Simulation summary

MoAl₂ (Cmcm, orthorhombic) by DFT-PBEsol => cell volume (Z = 4) 178.8 Å³, volume per atom 14.90 Å³
Hf₆MnP₂ (P-62m, hexagonal) by MACE-MPA-0 (machine-learned potential) => cell volume 161.8 Å³, number of formula units Z 1
TaAlW₂ (Fm-3m, cubic) by DFT (LDA) => cell volume (16 atoms) 246.9 Å³
lithium manganese(III) oxide (Pnma, orthorhombic) by r2SCAN+U+rVV10 => cell volume (Z = 4) 145.6 Å³, volume per atom 9.100 Å³
BaAgN (C2/m) by r2SCAN+rVV10 => cell volume 279.5 Å³, number of formula units Z 4, volume per atom 23.29 Å³
Hg₂SiTe₄ (I-42m, tetragonal) by DFT-r2SCAN => cell volume (Z = 2) 485.7 Å³
NaLi₅ (P-3m1, trigonal) by PET-MAD-S 1.6 (machine-learned potential) => cell volume 143.9 Å³, number of formula units Z 1, volume per atom 23.98 Å³
LaYNi₂P₂ (P-3m1, trigonal) by DFT-r2SCAN => cell volume (Z = 1) 107.5 Å³
CaCoSn (P4/nmm) by HISS => cell volume (6 atoms) 145.3 Å³
SrAgAs (I41md) by DFT-HSE06 => cell volume (12 atoms) 308.6 Å³, volume per atom 25.72 Å³
NiAs-type vanadium monosulfide (P6₃/mmc, hexagonal) by DFT (LDA) => cell volume (4 atoms) 50.03 Å³, volume per atom 12.51 Å³
CdCu2Zn2Se5 (R3m) by SevenNet-l3i5 (machine-learned potential) => cell volume (hexagonal axes, Z = 3) 704.4 Å³
CrNbS₄ (Cmmm, orthorhombic) by PET-OMat-S (machine-learned potential) => cell volume 231.2 Å³, number of formula units Z 2
zinc selenite (Pbca, orthorhombic) by LAK => cell volume 553.6 Å³, number of formula units Z 8
TaVSbTe₆ (P3, trigonal) by r2SCAN+rVV10 => cell volume 2116 Å³, number of formula units Z 8
ScAlN2 (Pmc21) by DFT-HSE06 => cell volume (8 atoms) 96.64 Å³